Calculated properties

[DFT (PBEsol)] hexagonal Ti5Ge3O (P6_3/mcm): unit-cell volume (Z = 2) = 249.3 Å³
[MACE-MPA-0 (machine-learned potential)] cubic Sm2Rh6BC (Fm-3m): unit-cell volume = 601.1 Å³, number of formula units Z = 4
[CHGNet 0.3.0 (machine-learned potential)] ZrSiO4 (I41/amd): unit-cell volume = 271.7 Å³, number of formula units Z = 4
[DFT (PBEsol)] orthorhombic GaB2As3 (Imm2): unit-cell volume (12 atoms) = 194.9 Å³
[r2SCAN+rVV10] triclinic ZnN2H4Te (P1): unit-cell volume (Z = 2) = 204.3 Å³, volume per atom = 12.77 Å³
[PET-OMAD-S (machine-learned potential)] VTa2NbC4 (Pmmm): unit-cell volume = 83.86 Å³, number of atoms in the cell = 8
[MACE-MPA-0 (machine-learned potential)] monoclinic LuFeGaO4 (Cm): unit-cell volume (Z = 2) = 178.0 Å³, volume per atom = 12.72 Å³
[PBEsol+D3(BJ)] tetragonal B2AsN (P-4m2): unit-cell volume (Z = 1) = 37.07 Å³, volume per atom = 9.268 Å³
[CHGNet 0.3.0 (machine-learned potential)] fcc In: unit-cell volume = 111.0 Å³, number of atoms in the cell = 4
[DFT (PBEsol)] rhombohedral Fe3NiSi4 (R3): unit-cell volume (hexagonal axes) = 258.7 Å³, number of formula units Z = 3
[r2SCAN meta-GGA] beta-WP2: unit-cell volume (12 atoms) = 177.2 Å³, volume per atom = 14.77 Å³
[DFT (PBEsol)] trigonal KIrSe2 (P-3m1): unit-cell volume (Z = 1) = 90.98 Å³, volume per atom = 22.75 Å³
[r2SCAN meta-GGA] monoclinic ZrTi3N4 (C2/m): unit-cell volume = 162.6 Å³, number of formula units Z = 2
[r2SCAN meta-GGA] monoclinic MgB2O4 (C2/c): unit-cell volume (28 atoms) = 219.0 Å³
[r2SCAN+U] monoclinic Na2VSiO4(CO3) (P2_1/m): unit-cell volume (Z = 2) = 307.2 Å³
[r2SCAN+U] monoclinic NiAu2GaO6 (C2/c): unit-cell volume = 450.4 Å³, number of atoms in the cell = 40
[r2SCAN meta-GGA] orthorhombic V5Ir (Cmmm): unit-cell volume (12 atoms) = 159.5 Å³
[DFT (PBEsol)] tetragonal In2Ga2BSb5 (I-4m2): unit-cell volume (Z = 2) = 568.6 Å³
[r2SCAN+rVV10] tetragonal Fr4US5 (I4): unit-cell volume (20 atoms) = 745.0 Å³
[PBEsol+D3(BJ)] antifluorite Cu2Se (Fm-3m): unit-cell volume = 180.4 Å³, number of formula units Z = 4
[r2SCAN meta-GGA] tetragonal K2NbF4 (I4/mmm): unit-cell volume = 241.8 Å³, number of atoms in the cell = 14
[r2SCAN meta-GGA] orthorhombic Pt3Pd3Ag3In2Ga (Cmm2): unit-cell volume (Z = 2) = 391.3 Å³
[DFT-LDA] orthorhombic TiSi3O8 (Pmmm): unit-cell volume (Z = 1) = 100.8 Å³
[PET-OMat-S (machine-learned potential)] tetragonal La2CoIn8 (P4/mmm): unit-cell volume (11 atoms) = 278.3 Å³
[r2SCAN meta-GGA] trigonal Hf3ZrAl2 (P-3m1): unit-cell volume = 119.6 Å³, number of formula units Z = 1
[HSE06 hybrid DFT] Au2CrO2 (P-3m1): unit-cell volume = 65.55 Å³, number of atoms in the cell = 5
[r2SCAN meta-GGA] Mn2GaSi (Cmcm): unit-cell volume (Z = 8) = 432.0 Å³, volume per atom = 13.50 Å³
[vdW-DF2] mullite-type Bi2Fe4O9: unit-cell volume = 440.4 Å³, number of formula units Z = 2
[r2SCAN+rVV10] tetragonal LaRhBi2 (P4/nmm): unit-cell volume (Z = 2) = 212.0 Å³
[revTPSS] tetragonal HfNbC2 (P4/mmm): unit-cell volume (4 atoms) = 46.76 Å³
[DFT-LDA] orthorhombic Ge7C (Pmn2_1): unit-cell volume = 302.7 Å³, number of atoms in the cell = 16, volume per atom = 18.92 Å³
[r2SCAN+rVV10] Cs3MnI5 (I4/mcm): unit-cell volume = 1659 Å³, number of atoms in the cell = 36